First-principles data

formula & space group & method & result \\
\hline
ZrTiSn & P4/nmm & r²SCAN & unscreened intraband plasma energy 3.21 eV; lowest unscreened intraband plasma energy over electric-field directions 2.22 eV; position of the lowest plasmon resonance 15.83 eV; solar absorptivity of the opaque material 47 %; visible transmittance T$_{vis}$ at a film thickness of 10 nm 24 %; spectral width of the hyperbolic regime 0.00 eV \\
NiSnGe (nickel tin germanide) & F-43m, no. 216 & r²SCAN & unscreened intraband plasma energy 6.17 eV; position of the lowest plasmon resonance 16.00 eV; Q$_{LSP}$ (−ε′/ε″) at 633 nm 0.08; solar absorptivity of the opaque material 38 %; visible transmittance T$_{vis}$ at a film thickness of 10 nm 16 %; mean imaginary part of the interband dielectric function from 800 to 2500 nm 21 \\